Computed values

According to r2SCAN meta-GGA, Ce2Sc3Si4 (Pnma) has a site moments (Ce) of 0.95 μB.
At the r²SCAN with HSE06 band edges level, As_P in Ca3Ge2P4 (P21/c) (4e site, x = 0.49, y = 0.2, z = 0.77, in the growth limit that most favours the defect) shows a formation energy with Fermi level at valence band top (charge 0) of 0.03 eV.
According to r2SCAN meta-GGA, a Zr2V2C3(31-1) slab (C2/m) has a work function of 3.8 eV.
According to r2SCAN meta-GGA, BaCuP (P63/mmc) has a volume of 23 Å³/atom.
At the MACE-MPA-0 (machine-learned potential) level, InAsO4 (I-4) (remark: without LO-TO splitting) shows a highest zone-center phonon of 843 cm-1.
According to r²SCAN+rVV10 with HSE06 band edges, cuprite Cu2O(111) deposited on hexagonal WSe2(0001) has a valence offset (film less substrate) of -0.111 eV and a conduction offset (film less substrate) of 0.425 eV.
According to SevenNet-l3i5+D3(BJ) (machine-learned potential), CdAs2 (I4122) (+2% biaxial strain in the (110) plane) has a volume of 25 Å³/atom.
According to r2SCAN meta-GGA, Sr3Ca3Ru4O14 (P1) has a magnetic moment of 0.3 μB/atom.
According to HSE06 hybrid DFT, O_i in aluminum tantalate (I41md) (remark: further charges may be stable) has a transition level above valence band (0/-2) of 2.29 eV and a transition level below conduction band (0/-2) of 1.99 eV.
At the r2SCAN meta-GGA level, Pa2H5 (Ibam) shows a mean Bader charge (Pa) of 1.64 e and a mean Bader charge (H) of -0.66 e.
At the a dielectric-dependent hybrid+SOC level, the interface of β-Ga1.5In0.5O3 with β-Al0.25In0.5Ga1.25O3 (substrate: β-Al0.25In0.5Ga1.25O3(001)) shows an electron barrier from the first layer into the second of 0.140 eV, a theoretical first layer's gap of 4.459 eV and a theoretical second layer's gap of 4.526 eV.
At the r2SCAN meta-GGA level, ScPd9Ga2 (P4/mmm) shows an interband ε2 (3 eV) of 13 and an interband ε2 (5 eV) of 6.2.
According to r²SCAN+rVV10, the (101) surface of SrThAsP (I41md) has a surface energy of 0.9 J/m2.
According to HSE06 hybrid DFT, Ba2Mn(BO3)2 (R-3m) has an electronic permittivity of 3.33, a refractive index of 1.82, a birefringence of 0.118, a reflectance below the gap of 0.085 and an electronic polarisability of 14.9 Å³ per formula unit.
At the r2SCAN meta-GGA level, a LiCuMnO4(110) slab (Imma) (remark: on (110), N next to Mn, H to Mn and O) shows a barrier to splitting adsorbed NH3 in r2SCAN of 0.70 eV and a transition-state energy for splitting NH3 in r2SCAN of -0.466 eV.
At the r2SCAN meta-GGA level, cubic boron nitride (300 K) shows a cubic forces at classical thermal displacements percent of harmonic of 7, a four phonon percent of heat carrying phonons scattering of 1 and a tunnelling percent of conductivity of 0.00.
At the r²SCAN+U and HSE06 level, VSiO3 (C2/c) shows a static dielectric constant of 6.
According to r²SCAN+rVV10, a hexagonal ZrNi3(0001)/InSe(0001) [P-6m2] junction (remark: this method failed a lab check: work of separation) has a work of separation of 1.31 J/m².
At the r2SCAN meta-GGA level, CaLa2Cu (P4mm) shows a volume of 31 Å³/atom.
At the r2SCAN meta-GGA level, TiSnO4 (Cm) shows a r2SCAN gap without the coupling of 2.43 eV.
According to r2SCAN meta-GGA, K2PbF4 (Pbam) has a nearest neighbours (Pb–F) of 2.42 Å and a nearest neighbours (K–F) of 2.63 Å.
At the r2SCAN meta-GGA level, Ta5Nb4W (P4/mmm) shows a states at the Fermi level of 1.25 per eV per atom.
At the r²SCAN+DMFT at 600 K with no U on the anions and a fixed double counting, paramagnetic, at long wavelengths level, Ni2CrVO6 (R3) (double counting: fixed, bands: r2scan, kelvin: 600, wavelength: 633) shows a long-wave refractive index by DMFT of 3.32.
According to r2SCAN meta-GGA, Sc3GaO6 (Cmc21) (remark: signs depend on the cell's orientation) has an ions' part of the Pockels coefficient (r33) of 2.28 pm/V, an ions' part of the Pockels coefficient (r23) of -0.71 pm/V, an ions' part of the Pockels coefficient (r13) of -0.52 pm/V, an ions' part of the Pockels coefficient (r51) of -0.49 pm/V and an ions' part of the Pockels coefficient (r42) of -0.31 pm/V.